Computed values

We ran revTPSS on Ga13 Rh4 (C2/m) and found that its cell volume V (102 atoms) is 1598 Å³.

We ran GAM on Pb3 S1 Te3 Zn1 (Amm2) (remark: doubtful: it relaxed to a cell whose proportions differ from the given one's by over 8%) and found that its cell volume V is 591.6 Å³ and its number of formula units Z is 2.

When La6Tl4AlGa (C2/m) is calculated with HSE03, the cell volume V is 724.9 Å³ and the number of formula units Z is 2.

We ran SevenNet-l3i5+D3(BJ) (machine-learned potential) on I1 Mg2 Sb1 (R3m) and found that its cell volume V (hexagonal axes, 12 atoms) is 399.0 Å³.

When TaNi3 (P21/m) is calculated with r2SCANh, the cell volume V (16 atoms) is 189.9 Å³.

When As2 Pd7 Sc1 (I4/mmm) is calculated with r2SCAN, the cell volume V (Z = 2) is 326.2 Å³ and the volume per atom is 16.31 Å³.

When Hf3ZrPd6Ag2 (I4mm) is calculated with SevenNet-0 (machine-learned potential), the cell volume V is 424.6 Å³, the number of atoms in the cell is 24 and the volume per atom is 17.69 Å³.

When Ag1 Ni1 Pd1 (P4/nmm) is calculated with r2SCAN, the cell volume V is 85.50 Å³, the number of atoms in the cell is 6 and the volume per atom is 14.25 Å³.

When BeZrF6 (Pnma) is calculated with PBEsol, the cell volume V is 415.4 Å³ and the number of atoms in the cell is 32.

When Zr2NbAl (Cmcm) is calculated with r2SCAN, the cell volume V is 316.8 Å³, the number of atoms in the cell is 16 and the volume per atom is 19.80 Å³.

We ran r2SCAN on Hf1 N2 Nb1 (C2/m) and found that its cell volume V is 89.15 Å³ and its number of formula units Z is 2.

We ran MACE-MPA-0 (machine-learned potential) on Ba1 Pt1 Zn2 (R-3m) and found that its cell volume V (hexagonal axes, Z = 3) is 297.2 Å³.

When Co1 Mo2 S4 (C2/m) is calculated with PBEsol, the cell volume V (Z = 2) is 203.9 Å³.

We ran BEEF-vdW on Mo2 Sb1 Sn3 (Fmm2) and found that its cell volume V is 511.1 Å³ and its number of formula units Z is 4.

We ran PBEsol on Ir4 Mg1 Rh4 (I4/mmm) and found that its cell volume V (Z = 2) is 252.7 Å³.

When CaRu2Se5 (P21/m) is calculated with r2SCAN, the cell volume V is 689.0 Å³ and the number of atoms in the cell is 32.

When palladous chloride (P42/m) is calculated with r2SCAN+rVV10, the cell volume V is 284.5 Å³, the number of formula units Z is 4 and the volume per atom is 23.71 Å³.

We ran PBE on Si1 U2 (C2/m) and found that its cell volume V is 233.2 Å³ and its number of atoms in the cell is 12.

When S3 Se2 Zn5 (C2) is calculated with PBEsol, the cell volume V is 408.1 Å³ and the number of formula units Z is 2.

We ran PBE on Co3 La2 (Cmce) and found that its cell volume V is 385.8 Å³ and its number of formula units Z is 4.

We ran TM on In1 Ti1 (P4/mmm) and found that its cell volume V is 37.21 Å³ and its number of formula units Z is 1.

We ran PBEsol on Ge1 Si1 Sn3 (R3m) and found that its cell volume V (hexagonal axes) is 874.4 Å³ and its number of formula units Z is 6.

When cubic antiperovskite Ba3SnO is calculated with PBEsol, the cell volume V (Z = 1) is 156.5 Å³.

We ran r2SCAN on Nb6VCu (I4/mmm) and found that its cell volume V is 269.4 Å³ and its number of atoms in the cell is 16.